[r2SCAN+rVV10] LaTeCl (P4/nmm, no. 129): Fröhlich coupling α of the electrons = 1.18, binding of the electrons' large polaron = 28.3 meV
[r2SCAN+rVV10] InGeBr3 (R3c, no. 161): Fröhlich coupling α of the electrons = 2.72, binding of the electrons' large polaron = 51.5 meV, binding of the holes' large polaron = 28.5 meV, mean energy of the longitudinal polar phonons = 18 meV, static permittivity behind the polarons = 27.4
[r2SCAN meta-GGA] ilmenite NaBiO3 (R-3): Fröhlich coupling α of the electrons = 1.45, binding of the electrons' large polaron = 83.4 meV, mean energy of the longitudinal polar phonons = 57 meV, electronic permittivity behind the polarons = 4.01, static permittivity behind the polarons = 9.6
[r2SCAN meta-GGA] Ca2ZnP2 (Cmc21, no. 36): Fröhlich coupling α of the electrons = 0.74, binding of the electrons' large polaron = 28.7 meV, Fröhlich coupling α of the holes = 0.79, binding of the holes' large polaron = 30.7 meV, mean energy of the longitudinal polar phonons = 39 meV
[r2SCAN+rVV10] Zn5Sb2Br4 (P31m, no. 157): Fröhlich coupling α of the electrons = 0.82, binding of the electrons' large polaron = 16.4 meV, Fröhlich coupling α of the holes = 1.68, binding of the holes' large polaron = 33.7 meV, mean energy of the longitudinal polar phonons = 20 meV, static permittivity behind the polarons = 9.1
[r2SCAN meta-GGA] tetragonal double perovskite Sr2GaSbO6: Fröhlich coupling α of the electrons = 1.57, binding of the electrons' large polaron = 103.2 meV, electronic permittivity behind the polarons = 3.99, static permittivity behind the polarons = 17.5, mean energy of the longitudinal polar phonons = 64 meV
[r2SCAN+rVV10] RbInBr3 (R-3, no. 148): Fröhlich coupling α of the electrons = 3.11, binding of the electrons' large polaron = 47.8 meV, Fröhlich coupling α of the holes = 6.79, mean energy of the longitudinal polar phonons = 15 meV, static permittivity behind the polarons = 12.6
[r2SCAN meta-GGA] Sr2ZnP2 (Ibam): Fröhlich coupling α of the electrons = 1.20, binding of the electrons' large polaron = 41.0 meV, Fröhlich coupling α of the holes = 1.22, binding of the holes' large polaron = 41.5 meV, mean energy of the longitudinal polar phonons = 34 meV
[r2SCAN meta-GGA] CsBrF6 (R-3): Fröhlich coupling α of the electrons = 12.98, Fröhlich coupling α of the holes = 15.56, mean energy of the longitudinal polar phonons = 31 meV, electronic permittivity behind the polarons = 2.37, static permittivity behind the polarons = 6.4
[r2SCAN meta-GGA] Na2CdS2 (P-3m1, no. 164): Fröhlich coupling α of the electrons = 1.55, binding of the electrons' large polaron = 42.9 meV, electronic permittivity behind the polarons = 4.85, static permittivity behind the polarons = 16.6, mean energy of the longitudinal polar phonons = 27 meV
[r2SCAN+rVV10] Sr2MgP2 (Ibam): Fröhlich coupling α of the electrons = 1.09, binding of the electrons' large polaron = 36.7 meV, Fröhlich coupling α of the holes = 1.28, binding of the holes' large polaron = 43.4 meV, mean energy of the longitudinal polar phonons = 33 meV, static permittivity behind the polarons = 15.8
[r2SCAN meta-GGA] AgZn2InSe4 (I-4, no. 82): Fröhlich coupling α of the electrons = 0.29, binding of the electrons' large polaron = 7.8 meV, Fröhlich coupling α of the holes = 0.72, binding of the holes' large polaron = 19.4 meV, mean energy of the longitudinal polar phonons = 27 meV, electronic permittivity behind the polarons = 7.34